Calculated properties

[DFT-r2SCAN] W3CrMn8 (P3m1): average DOS within approximately ±0.4 eV of the Fermi level = 1.263 states/eV per atom